Fe$_{3}$CoPtNi$_{5}$ in Pm; r²SCAN; volume of the unit cell (10 atoms) 115.4 Å³
Cu$_{2}$Cd$_{2}$Zn$_{5}$GeS$_{10}$ in C2; r2SCAN+rVV10; cell volume (40 atoms) 798.0 Å³
α-AgGaO2 in R-3m; r²SCAN; volume of the conventional unit cell (hexagonal axes) 143.6 Å³; number of atoms in the cell 12
HfRuIrIn in F-43m; PBEsol; volume of the conventional unit cell (16 atoms) 261.3 Å³
ScZrN in P-6m2; r²SCAN; unit cell volume (Z = 2) 95.52 Å³
Ba3Sr3Mg3Zn2HgN3 in Pmmm; HSE06; unit cell volume (Z = 1) 392.2 Å³
LuI$_{3}$O$_{9}$ in P2$_{1}$/c; PBEsol; volume of the conventional unit cell (Z = 4) 741.8 Å³
LiAu2ZnAl in P3m1; PBEsol+D3(BJ); unit cell volume (Z = 1) 80.44 Å³